## orthorhombic PtSi (Pnma, No. 62)
MACE-MPA-0 (machine-learned potential) results
cell volume (8 atoms): 121.4 Å³

## ReTe₂ (P-1, No. 2)
rev-vdW-DF2 results
cell volume (Z = 4): 308.0 Å³
volume per atom: 25.67 Å³

## ScZrRuIn (P4mm, No. 99)
r²SCAN results
cell volume: 78.00 Å³
number of atoms in the cell: 4

## Na₂S₃ (Fdd2, No. 43)
r²SCAN results
cell volume: 1024 Å³
number of formula units Z: 8

## FePdAu (Cmcm, No. 63)
r²SCAN results
cell volume (Z = 4): 180.5 Å³

## RbGeI₃ (Pm-3m, No. 221)
r2SCAN+rVV10 results
cell volume: 200.0 Å³
number of formula units Z: 1

## CrPt₅ (P4/mmm, No. 123)
GGA-PBEsol results
cell volume: 86.22 Å³
number of atoms in the cell: 6

## YBeAlO₄ (Pnma, No. 62)
r²SCAN results
cell volume (28 atoms): 292.0 Å³

## rhombohedral Sb (R-3m)
PET-OMAD-S (machine-learned potential) results
cell volume (hexagonal axes): 178.6 Å³
number of atoms in the cell: 6
volume per atom: 29.77 Å³

## NaRbTe (F-43m, No. 216)
LDA results
cell volume (12 atoms): 473.7 Å³

## TaV₂C (Cmcm, No. 63)
r²SCAN results
cell volume: 188.5 Å³
number of atoms in the cell: 16

## Li2BaSrSb2 (P-3m1)
PET-OMAD-S+D3(BJ) (machine-learned potential) results
cell volume: 161.7 Å³
number of atoms in the cell: 6

## CuSc₂Te₂F₄ (I4₁/amd, No. 141)
r2SCAN+rVV10 results
cell volume (36 atoms): 669.2 Å³

## Na4Cd4As3P (P-43m)
HSE results
cell volume: 276.2 Å³
number of atoms in the cell: 12

## ordered Ge₀.₅SiSn₀.₅C (P3m1, No. 156)
rev-vdW-DF2 results
cell volume (12 atoms): 182.1 Å³

## Nd₂CuO₄ (I4/mmm, No. 139)
PET-OMat-S (machine-learned potential) results
cell volume (14 atoms): 194.6 Å³

## LaFCl2 (P63/mmc)
vdW-DF-C09 results
remark: doubtful: it relaxed to a cell whose proportions differ from the given one's by over 8%
cell volume (Z = 2): 179.9 Å³

## K2HfSi3O9 (P63/m)
r²SCAN results
cell volume: 422.1 Å³
number of atoms in the cell: 30
volume per atom: 14.07 Å³

## BeCdGe₂Bi₄ (I-4, No. 82)
PET-OMat-S (machine-learned potential) results
cell volume (16 atoms): 522.8 Å³

## TaNb3O6 (R-3)
HSE results
cell volume (hexagonal axes): 813.0 Å³
number of formula units Z: 6

## CrMoNi₈ (P4/m, No. 83)
SevenNet-l3i5 (machine-learned potential) results
cell volume (Z = 1): 112.7 Å³

## Pt₃PdSe₈ (P2/m, No. 10)
r2SCAN+D3(BJ) results
cell volume: 268.9 Å³
number of formula units Z: 1

## CdAg (Pm-3m)
AM05 results
cell volume (2 atoms): 36.34 Å³
volume per atom: 18.17 Å³

## YSc₅GaN₇ (Cm, No. 8)
GGA-PBEsol results
cell volume (28 atoms): 321.1 Å³

## beta-NaFeO2-type LiInS₂
HSE results
cell volume: 366.9 Å³
number of formula units Z: 4
volume per atom: 22.93 Å³

## ordered Zn₀.₅Hg₀.₅Te (Cm, No. 8)
GGA-PBEsol results
cell volume: 741.7 Å³
number of atoms in the cell: 24

## BaCH4 (Pnma)
r²SCAN results
cell volume (24 atoms): 296.4 Å³

## SnWS4 (Cm)
optB88-vdW results
cell volume (Z = 2): 262.3 Å³

## ZrNbO₄ (P-1, No. 2)
r²SCAN results
cell volume: 273.8 Å³
number of formula units Z: 4

## SnGe₁₅ (P3m1, No. 156)
GFN1-xTB (tight binding) results
cell volume: 396.4 Å³
number of formula units Z: 1
volume per atom: 24.77 Å³

## Zr₂SnSiO₈ (I-4m2, No. 119)
MACE-MPA-0 (machine-learned potential) results
cell volume: 303.1 Å³
number of formula units Z: 2

## Nb2CAs MAX phase (P63/mmc)
r2SCAN+rVV10 results
cell volume: 114.2 Å³
number of formula units Z: 2